Simulation summary

We ran r2SCANh on hafnium silicide (Hf3Si2) (P4/mbm, no. 127) and found that its unit cell volume is 179.6 Å³ and its number of atoms in the cell is 10.
We ran WC on strontium zirconium titanium oxide (Sr2ZrTiO6) (P4mm, no. 99) and found that its volume of the unit cell is 130.3 Å³ and its number of formula units Z is 1.
When Cd2AsSe4F (P1, no. 1) is calculated with r2SCAN+rVV10, the cell volume (72 atoms) is 1903 Å³ and the volume per atom is 26.43 Å³.
We ran DFT (PBEsol) on hafnium zirconium oxide (HfZr3O8) (Cm, no. 8) and found that its unit cell volume is 349.5 Å³ and its number of formula units Z is 2.